HSE06 with spin–orbit coupling run on GeIrTe [P21/c] finished: undoped Seebeck coefficient (best conducting, 600 K) = 723 μV/K, undoped Seebeck coefficient (best conducting, 900 K) = 484 μV/K, undoped Seebeck coefficient (second, 600 K) = 216 μV/K, undoped Seebeck coefficient (second, 900 K) = 189 μV/K, undoped Seebeck coefficient (third, 600 K) = -445 μV/K, undoped Seebeck coefficient (third, 900 K) = -204 μV/K
r2SCAN with spin–orbit coupling run on Sr₃Ga₂As₄ [No. 15] finished: undoped Seebeck coefficient (best conducting, 600 K) = 600 μV/K, undoped Seebeck coefficient (best conducting, 900 K) = 436 μV/K, undoped Seebeck coefficient (second, 600 K) = -369 μV/K, undoped Seebeck coefficient (second, 900 K) = -152 μV/K, undoped Seebeck coefficient (third, 600 K) = 16 μV/K, undoped Seebeck coefficient (third, 900 K) = 75 μV/K
HSE06 with spin–orbit coupling run on Ca₃InP₃ [No. 62] finished: undoped Seebeck coefficient (900 K) = -433 μV/K
r2SCAN with spin–orbit coupling run on Ag₂CdSnSeS₃ [No. 8] (remark: The undoped crystal's own electrons and holes change the coefficient by 10 μV/K or more up to 10¹⁸ per cm³ at 600 K and up to 10¹⁹ at 900 K, and the second set's often at heavier doping and lower temperature too. Those values, of which some even have their sign reversed, hang on the gap, and on giving electrons and holes the same relaxation time. r2SCAN usually makes a gap too narrow. HSE06 gives these bands a gap of 1.14 eV) finished: undoped Seebeck coefficient (300 K) = -594 μV/K, undoped Seebeck coefficient (600 K) = -307 μV/K, undoped Seebeck coefficient (900 K) = -204 μV/K